formula & symmetry & theory & result \\
\hline
monoclinic Ba-Pd-Cu compound Ba$_8$Pd$_2$Cu & C2/m, no. 12 & r²SCAN+rVV10 & ħω_p 1.48 eV; RMS Fermi velocity 2.62 ×10⁵ m/s; ρ$_{0λ}$ product 62.7 ×10⁻¹⁶ Ω m²; minimum plasma energy ħω_p 1.33 eV; plasma frequency along the direction where it is highest 1.66 eV; figure of merit ρλ along the optimal transport axis 51.5 ×10⁻¹⁶ Ω m² \\
orthorhombic cobalt titanium telluride CoTiTe$_2$ & Cmce, no. 64 & r²SCAN + spin-orbit coupling & m$_{orb}$(Co) for M ∥ b 0.061 Bohr magnetons; m$_{orb}$(Ti) for M ∥ b -0.002 Bohr magnetons; orbital moment of Co for c-axis magnetisation 0.046 Bohr magnetons; orbital moment of Ti for c-axis magnetisation -0.003 Bohr magnetons \\
Fd$\bar{3}$m MgAl$_2$O$_4$(110) covered by P4mm BaTiO$_3$(110) & - & r²SCAN+rVV10 & work of separation W$_{sep}$ 2.70 J m-2; shortest nearest-neighbor distance across the interface 1.83 Å; interface dipole barrier -0.572 eV \\
hexagonal MoP & - & DFT (LDA) & lowest ω$_{opt}$(Γ) (< 0 if imaginary) 417.0 cm-1 \\